Simulation summary

## AsBaHZn [#156]
r2SCAN meta-GGA results
unit cell volume (4 atoms): 82.52 Å³